Calculated properties

Ga$_2$TeS$_4$ (#87) was studied in r²SCAN+rVV10, where its enthalpy of formation equals -0.6 eV per atom.
Within DFT (LDA), MgSe$_2$ (#166) is found to have a lowest optical phonon frequency at Γ (imaginary shown as negative) of 86.10 cm⁻¹.
Sc$_2$Re (#6) was studied in DFT-r2SCAN, where its mass per unit volume equals 7.33 g/cm³, its energy above the lowest-energy combination of other phases equals 44 meV/atom, its cohesive energy per atom equals 5.35 eV per atom and its DOS at E$_F$ equals 0.77 per eV per atom.
Within r²SCAN+rVV10, Mo(110)/Ti$_2$N(111) (anti-rutile type) is found to have a separation work of 3.74 J/m^2, a work of adhesion (capped at twice the metal surface energy) of 3.74 J/m^2, an angle of contact of 84 deg and an interfacial separation of 2.12 Å.
V3Fe5 (Cmmm) was studied in DFT-r2SCAN, where its V 3d contribution to N(E$_F$) in states per eV per V atom equals 0.65 and its Fe 3d contribution to N(E$_F$) in states per eV per Fe atom equals 0.43.
Within r²SCAN+SOC, BaAuInGe2 (I4mm) is found to have an average volume per atom of 25 Å^3/atom.
Within DFT-r2SCAN, ScTaP (#62) (T = 600 K) (remark: metallic, and in good metals electrons carry most of the heat; the lattice part leaves out scattering by electrons, so may be too high) is found to have a lattice thermal conductivity κ$_L$ of 7.7 W/(m K), a k$_L$ (no isotope scattering) of 7.7 W/(m K), a κ$_L$ at 100 nm grain size of 4.9 W/(m K), a thermal diffusivity of the lattice of 3.2 mm²/s, a C$_V$ of 2.38 MJ/(m³ K) and an anharmonic phonon linewidth as a percentage of phonon frequency (weighted by heat capacity) of 1.0.
Within DFT-HSE06, Ca on Ga's site next to In on Ga's site in β-Ga2O3 (C2/m) (remark: shallow levels aren't counted) is found to have a maximum stable charge of 1 e and a lowest stable charge state of -1 e.
Within DFT-r2SCAN, La2Y (P-3m1) is found to have an Y local moment of 0.55 μ_B.
Within DFT-r2SCAN, VCr$_4$Ga (#12) is found to have a Ga 4p PDOS per atom integrated over occupied states of 2.6 and a mean energy of the filled gallium 4p states measured from the Fermi level of -3.09 eV.
Within r²SCAN+rVV10, Hg2SnGeAs4 (I-4) is found to have an elastic tensor component C$_{16}$ of 0.2 GPa.
Within DFT-HSE06, the (001) Ca$_2$Al$_2$SiO$_7$ surface (#4) (terminated by O over CaSiO, from the bulk band edges) is found to have a CBM depth below vacuum of 2.7 eV.
Within DFT-r2SCAN, Na$_3$Ga (#123) is found to have a D(E) averaged from about 0.2 eV below to about 0.2 eV above E$_F$ of 0.479 states/eV per atom and an average band velocity magnitude at E$_F$ of 7.178 10⁵ m/s.
amorphous Ta–Y–O (22.1 at.% Ta, 9 at.% Y and 68.8 at.% O) was studied in r²SCAN+rVV10 (remark: a learned potential made the glass), where its Cahill–Pohl κ$_{min}$ at 300 K equals 0.78 W/(m K), its Cahill–Pohl κ$_{min}$ in the high-temperature limit equals 0.85 W/(m K), its longitudinal speed of sound equals 4.13 km/s and its transverse speed of sound equals 2.31 km/s.
Within r²SCAN with spin–orbit coupling, Tl$_2$MgGeSe$_4$ (#121) is found to have a SOC-corrected r2SCAN band gap of 0.65 eV.
α-AgSbS$_2$ (#15) was studied in DFT-r2SCAN, where its Ag a-axis RMS displacement at 298 K equals 0.162 Å, its √⟨u_b²⟩ of Ag at 298 K equals 0.219 Å, its root-mean-square displacement of silver along the c axis at 298 K equals 0.191 Å, its Sb a-axis RMS displacement at 298 K equals 0.145 Å, its √⟨u_b²⟩ of Sb at 298 K equals 0.138 Å and its root-mean-square displacement of antimony along the c axis at 298 K equals 0.124 Å.
Within r²SCAN+rVV10, TaSeS (#160) is found to have an interlayer sliding barrier of 1.96 meV/Å^2 and an interlayer sliding barrier (at the harder gap if there are two) of 1.96 meV/Å^2.
ordered Hf$_{1.5}$Ti$_{0.5}$Ru (#123) was studied in DFT-r2SCAN, where its mean atoms-in-molecules (AIM) charge on Hf equals 1.06 e, its mean atoms-in-molecules (AIM) charge on Ti equals 0.22 e and its mean atoms-in-molecules (AIM) charge on Ru equals -1.70 e.
Within r²SCAN+rVV10, Pa-3 MgSe2(100) on P3121 Te(10-10) is found to have an ideal work of separation (W$_{sep}$) of 0.29 J/m^2, a shortest film–substrate distance of 3.15 Å and an interface dipole (ID) of 0.18 eV.
SrCrF5 (P212121) was studied in r²SCAN+U, where its maximum integrated spin magnetization within an atomic sphere equals 2.37 μ_B, its mean spin-splitting energy over the uppermost 1 eV of the occupied bands equals 0.000 eV, its splitting between spin-up and spin-down bands averaged over the bottom 1 eV of empty states equals 0.00 eV and its energy change from the most favourable altermagnetic order to the most favourable competing order equals 0.1 meV per magnetic atom.
Within DFT-HSE06, ordered Ga$_{0.5}$Al$_{0.5}$O (#166) (uniaxially strained by +1.2% along [1$\bar{1}$00]) is found to have a lowest optical phonon frequency at Γ (imaginary shown as negative) of 117.3 cm⁻¹.
Within DFT-r2SCAN, YFe$_2$P$_2$ (#139) is found to have a volume dependence of the magnetic moment, ∂ln m/∂ln V of 10.5 and a bulk modulus under hydrostatic loading of 104 GPa.
TlCrH$_2$Cl$_8$ (#2) was studied in r²SCAN+U+rVV10, where its modulus of the Cr atomic spin moment with SO coupling equals 2.72 μ_B.
Within r²SCAN+rVV10, RbHoSe2 (R-3m) is found to have an average on-site IFC (Rb) of 38 N/m, an average on-site IFC (Ho) of 119 N/m and an average on-site IFC (Se) of 90 N/m.